Calculated properties

PrSi2 (I41/amd) by DFT-r2SCAN → Si–Si nearest-neighbor distance 2.33 Å, minimum Pr–Si interatomic distance 3.12 Å
monoclinic Cu3NiBr8 (C2/m) by r2SCAN+U+rVV10 → minimum Cu–Br interatomic distance 2.43 Å, minimum Ni–Br interatomic distance 2.50 Å
monoclinic CoMo2Sb2O10 (C2/c) by r2SCAN+U → minimum Mo–O interatomic distance 1.70 Å, minimum Sb–O interatomic distance 1.97 Å, minimum Co–O interatomic distance 2.06 Å
rhombohedral YHI2 (R3m) by r2SCAN+rVV10 → minimum Y–H interatomic distance 2.30 Å, minimum Y–I interatomic distance 3.12 Å
tetragonal MgHfNi2Bi2 (I-42d) by DFT-r2SCAN → minimum Hf–Ni interatomic distance 2.62 Å, minimum Ni–Bi interatomic distance 2.66 Å, minimum Mg–Ni interatomic distance 2.75 Å
rhombohedral YPd3Al9 (R32) by DFT-r2SCAN → minimum Pd–Al interatomic distance 2.41 Å, minimum Y–Al interatomic distance 3.09 Å
tetragonal CaAg2Si2 (I4/mmm) by DFT-r2SCAN → Si–Si nearest-neighbor distance 2.28 Å, minimum Ag–Si interatomic distance 2.60 Å, minimum Ca–Si interatomic distance 3.22 Å
Mg3Ni2In (Fd-3m) by DFT-r2SCAN → minimum Ni–In interatomic distance 2.57 Å, minimum Mg–Ni interatomic distance 2.76 Å
rhombohedral magnesium aluminate (R3m) by DFT-r2SCAN → minimum Al–O interatomic distance 1.82 Å, minimum Mg–O interatomic distance 1.91 Å
Rb3Ce2ThSe6 (C2/m) by r2SCAN+rVV10 → minimum Th–Se interatomic distance 2.94 Å, minimum Ce–Se interatomic distance 3.02 Å, minimum Rb–Se interatomic distance 3.41 Å
monoclinic Ag5Cl2F3 (C2/m) by DFT-r2SCAN → minimum Ag–F interatomic distance 2.39 Å, minimum Ag–Cl interatomic distance 2.67 Å
triclinic BaCu2V2O8 (P-1) by DFT-r2SCAN → minimum V–O interatomic distance 1.66 Å, minimum Cu–O interatomic distance 1.92 Å, minimum Ba–O interatomic distance 2.79 Å
monoclinic RaBe2H6 (C2/c) by DFT-r2SCAN → minimum Be–H interatomic distance 1.41 Å, minimum Ra–H interatomic distance 2.67 Å
NaRuCl5 (C2/c) by r2SCAN+rVV10 → minimum Ru–Cl interatomic distance 2.29 Å, minimum Na–Cl interatomic distance 2.80 Å
hexagonal DyAgSi (P-62m) by DFT-r2SCAN → minimum Ag–Si interatomic distance 2.68 Å, minimum Dy–Si interatomic distance 2.93 Å
orthorhombic CoGe3 (Cmce) by DFT-r2SCAN → minimum Co–Ge interatomic distance 2.40 Å, Ge–Ge nearest-neighbor distance 2.47 Å
trigonal Ba2Mg12Sn7 (P-3) by DFT-r2SCAN → minimum Mg–Sn interatomic distance 2.86 Å, minimum Ba–Sn interatomic distance 3.64 Å
tetragonal TiTaMnFe (P4mm) by DFT-r2SCAN → minimum Ti–Mn interatomic distance 2.59 Å, minimum Ta–Mn interatomic distance 2.60 Å, minimum Ti–Fe interatomic distance 2.60 Å
monoclinic SrTiVO5 (C2/c) by r2SCAN+U → minimum V–O interatomic distance 1.78 Å, minimum Ti–O interatomic distance 1.89 Å, minimum Sr–O interatomic distance 2.47 Å
Mg3CuGe2 (Pnma) by DFT-r2SCAN → minimum Cu–Ge interatomic distance 2.38 Å, minimum Mg–Ge interatomic distance 2.66 Å, minimum Mg–Cu interatomic distance 2.69 Å
monoclinic Cs2PuI2Cl4 (C2/m) by r2SCAN+U → minimum Pu–Cl interatomic distance 2.60 Å, minimum Pu–I interatomic distance 3.01 Å, minimum Cs–Cl interatomic distance 3.67 Å
monoclinic Rb2CdThSe4 (P2/m) by r2SCAN+rVV10 → minimum Cd–Se interatomic distance 2.87 Å, minimum Th–Se interatomic distance 2.92 Å, minimum Rb–Se interatomic distance 3.36 Å
AgBi2US6 (R3) by r2SCAN+rVV10 → minimum Ag–S interatomic distance 2.59 Å, minimum U–S interatomic distance 2.61 Å, minimum Bi–S interatomic distance 2.79 Å
cubic AgIn7 (Fm-3m) by DFT-r2SCAN → minimum Ag–In interatomic distance 3.28 Å, In–In nearest-neighbor distance 3.28 Å
hexagonal Sc6MnSn2 (P-62m) by DFT-r2SCAN → minimum Sc–Mn interatomic distance 2.74 Å, minimum Sc–Sn interatomic distance 2.99 Å
CaHg3F8 (Pm-3m) by DFT-r2SCAN → minimum Ca–F interatomic distance 2.36 Å, minimum Hg–F interatomic distance 2.40 Å
tetragonal Cs2KNbPo4 (I-42m) by r2SCAN+rVV10 → minimum Nb–Po interatomic distance 2.72 Å, minimum K–Po interatomic distance 3.49 Å, minimum Cs–Po interatomic distance 3.78 Å
orthorhombic LaRuGa (Pnma) by DFT-r2SCAN → minimum Ru–Ga interatomic distance 2.56 Å, minimum La–Ru interatomic distance 2.85 Å
tetragonal VMnAl (I4mm) by DFT-r2SCAN → minimum V–Mn interatomic distance 2.54 Å, minimum Mn–Al interatomic distance 2.66 Å
Hf6NbRh5 (Immm) by DFT-r2SCAN → minimum Hf–Rh interatomic distance 2.79 Å, minimum Hf–Nb interatomic distance 2.83 Å
Hf3Pd (Cmcm) by DFT-r2SCAN → minimum Hf–Pd interatomic distance 2.71 Å
tetragonal CaIn8 (I4/mmm) by DFT-r2SCAN → In–In nearest-neighbor distance 3.22 Å, minimum Ca–In interatomic distance 3.38 Å